Computed values

## TaMo$_2$CN$_2$ (space group P3m1, trigonal)
PBEsol results
cell volume V (Z = 1): 61.60 Å³

## MgPtPdSi (space group Pmmm)
r2SCAN results
conventional cell volume (Z = 1): 57.88 Å³

## Cd2Al2Te4Se (space group P-3m1)
rev-vdW-DF2 results
unit-cell volume (Z = 1): 269.2 Å³

## KTlCl$_4$ (space group I4$_1$/a, tetragonal)
r2SCAN results
unit cell volume: 738.4 Å³
number of formula units Z: 4
volume per atom: 30.77 Å³

## BaGa4Se7 (space group Pc)
r²SCAN+D3 results
volume of the unit cell (Z = 2): 629.3 Å³

## HfRh3B4 (space group P63/m)
r2SCAN results
conventional cell volume (16 atoms): 170.9 Å³
volume per atom: 10.68 Å³

## Nb$_8$SeS$_3$ (space group I4mm, tetragonal)
GFN1-xTB (tight binding) results
remark: doubtful: it relaxed to a cell whose proportions differ from the given one's by over 8%
volume of the unit cell: 408.9 Å³
number of formula units Z: 2

## AlSi$_2$NbO$_8$ (space group I$\bar{4}$m2, tetragonal)
PBE results
conventional cell volume (Z = 2): 238.6 Å³

## CaGe$_2$O$_5$ (space group Pbam, orthorhombic)
r2SCAN results
volume of the conventional unit cell (Z = 4): 347.2 Å³

## Y$_3$MnB$_7$ (space group Cmcm, orthorhombic)
r2SCAN results
unit-cell volume: 504.7 Å³
number of formula units Z: 4
volume per atom: 11.47 Å³

## BeHg$_3$Te$_4$ (space group I$\bar{4}$2m, tetragonal)
rVV10 results
unit cell volume: 525.1 Å³
number of atoms in the cell: 16

## NaAsF4 (space group Cmcm)
PBEsol results
volume of the unit cell: 462.8 Å³
number of formula units Z: 4

## CaFe2O4-type SrIn$_2$O$_4$
BEEF-vdW results
volume of the conventional unit cell: 389.5 Å³
number of atoms in the cell: 28
volume per atom: 13.91 Å³

## Ba$_4$SnS$_5$ (space group Cm, monoclinic)
r²SCAN+rVV10 results
volume of the conventional unit cell (Z = 2): 624.2 Å³

## RbBrF (space group I4/mmm, tetragonal)
HSE06 results
cell volume V (12 atoms): 331.3 Å³

## Co$_3$FeNi$_4$ (space group Cm, monoclinic)
EAM (force field) results
conventional cell volume (Z = 2): 177.0 Å³